nickel dioxide in #225 by SevenNet-0 (machine-learned potential) (remark: doubtful: it includes the strain energy of another functional's geometry) -> energy relative to the P-3m1 structure 226.2 meV/atom